Calculated properties

At the r2SCAN+U level, TiNiCu2O4 [C2/m, #12] shows a conventional cell volume of 180.2 Å³ and a number of formula units Z of 2.